With GGA-PBEsol, we obtain for ZrSiSe in P4/nmm a unit cell volume (Z = 2) of 108.4 Å³ and a volume per atom of 18.06 Å³.

With r2SCAN+rVV10, we obtain for C<sub>17</sub>H<sub>16</sub>BrNO in P2<sub>1</sub> a unit cell volume (Z = 2) of 684.0 Å³ and a volume per atom of 9.500 Å³.

With r²SCAN, we obtain for MgScAlO4 in P21/m a cell volume of 151.2 Å³, a number of formula units Z of 2 and a volume per atom of 10.80 Å³.

Calculations on AlB2-type MgB<sub>2</sub> in P6/mmm with rev-vdW-DF2 yield a unit cell volume of 29.10 Å³, a number of atoms in the cell of 3 and a volume per atom of 9.700 Å³.

Calculations on Sn<sub>5</sub>S<sub>4</sub>Se in Immm with GGA-PBE yield a cell volume of 511.3 Å³ and a number of formula units Z of 2.

Calculations on zinc-blende ScN with GGA-PBE yield a volume of the conventional unit cell of 116.8 Å³ and a number of formula units Z of 4.

With r²SCAN, we obtain for Ba2Pt3ZnSi4 in P-4m2 a conventional cell volume (10 atoms) of 197.4 Å³.

Calculations on Pd10AlGaAs2 in I4/mmm with HSE yield a cell volume of 427.9 Å³ and a number of formula units Z of 2.

With r²SCAN, we obtain for Zn<sub>2</sub>RhMn in P4/mmm a unit cell volume (4 atoms) of 55.10 Å³ and a volume per atom of 13.78 Å³.

With MACE-MPA-0 (machine-learned potential), we obtain for Co<sub>3</sub>Mn in I4/mmm a cell volume (16 atoms) of 179.7 Å³.

With r2SCAN+rVV10, we obtain for AcPt2Pb in Pmma a volume of the conventional unit cell (Z = 2) of 193.4 Å³ and a volume per atom of 24.17 Å³.

Calculations on In<sub>2</sub>Bi<sub>2</sub>S in R-3m with HSE yield a unit cell volume (hexagonal axes, Z = 3) of 412.7 Å³.

With r²SCAN, we obtain for EuGe2-type CaSi<sub>2</sub> a cell volume of 64.44 Å³, a number of formula units Z of 1 and a volume per atom of 21.48 Å³.

Calculations on Ca3Zn3BiSb2H3 in R3 with GGA-PBEsol yield a conventional cell volume (hexagonal axes) of 693.6 Å³ and a number of formula units Z of 3.

With GGA-PBEsol, we obtain for VInO<sub>4</sub> in Cmcm a conventional cell volume of 326.4 Å³ and a number of atoms in the cell of 24.

Calculations on Ga<sub>4</sub>Cd<sub>5</sub>Au in R-3m with PET-MAD-S 1.6 (machine-learned potential) yield a volume of the unit cell (hexagonal axes) of 594.0 Å³, a number of atoms in the cell of 30 and a volume per atom of 19.80 Å³.